Calculated properties

hybrid DFT (HSE06) run on orthorhombic InGa₃AsP₃ in Pmm2, #25 finished: net magnetisation = 0.00 μB per formula unit
HSEsol run on monoclinic Cs₃Ag₂AuBi₂ in C2/m, #12 finished: magnetic moment = 0.00 μB per formula unit
DFT (LDA) run on tetragonal HfMn₂Sb₂ in I4/mmm, #139 (remark: another spin order may be lower) finished: total spin moment = 5.06 μB per formula unit
DFT (r2SCAN) run on rhombohedral Y₂Zr₇O₂N₈ in R3̄m, #166 finished: net magnetisation = 0.00 μB per formula unit
PBE+U run on trigonal Na₂CrO₂F in P3̄m1, #164 (remark: another spin order may be lower) finished: net magnetic moment = 3.0 μB/formula unit
DFT (r2SCAN) run on RbCdAuS2 in Pcca finished: net moment = 0.00 μB/formula unit
r2SCAN+rVV10 run on orthorhombic Cs₂PdSe₄ in Pmna, #53 finished: magnetic moment = 0.00 μB per formula unit
r2SCAN+rVV10 run on tetragonal Cu₂HgBeO₅ in P4̄m2, #115 finished: net moment = 0.00 μB/formula unit
hybrid DFT (HSE06) run on rhombohedral Zn₃Al₃N₅ in R3m, #160 finished: net magnetic moment = 0.00 μB/formula unit
DFT (r2SCAN) run on hexagonal Zr₁₀Pb₃Sn₃ in P6̄2m, #189 finished: net moment per formula unit = 0.00 μB
DFT-PBE run on hexagonal Ti₂PS in P6₃/mmc, #194 finished: magnetic moment per formula unit = 0.00 μB
DFT (r2SCAN) run on orthorhombic TiNi₅Ge in Immm, #71 finished: total spin moment per formula unit = 0.00 μB
r2SCAN+rVV10 run on MgInGaS4 in P4122 finished: magnetic moment = 0.00 μB/formula unit
r2SCAN+rVV10 run on MoSbS4 in P-1 finished: total magnetic moment = 0.00 μB per formula unit
DFT (r2SCAN) run on Ir4Co8NiPt in C2 (remark: another spin order may be lower) finished: net moment per formula unit = 20.32 μB
DFT (r2SCAN) run on Sr2Pb in Fm-3m finished: magnetic moment = 0.00 μB/formula unit
r2SCAN+rVV10 run on trigonal Na₂CdSe₂ in P3̄m1, #164 finished: magnetic moment per formula unit = 0.00 μB
r2SCAN-L run on L12-ordered CrPt₃ finished: net moment = 2.79 μB/formula unit
DFT-PBE run on tetragonal La₂FeIn₆Sn₂ in P4/mmm, #123 finished: net magnetic moment = 0.00 μB per formula unit
DFT (r2SCAN) run on tetragonal LuIr₂Be₂ in I4/mmm, #139 finished: total spin moment per formula unit = 0.00 μB
DFT-PBEsol run on CsMoH3 in Pm-3m (remark: another spin order may be lower) finished: total magnetic moment = 3.01 μB per formula unit
DFT-PBEsol run on monoclinic LiLuOF₂ in P2₁/c, #14 finished: magnetic moment = 0.00 μB per formula unit
hybrid DFT (HSE06) run on hexagonal LiNbO₂ in P6₃/mmc, #194 finished: total spin moment = 0.00 μB per formula unit
hybrid DFT (HSE06) run on trigonal W₂Ru₇Co in P3m1, #156 (remark: another spin order may be lower) finished: net magnetisation = 1.59 μB per formula unit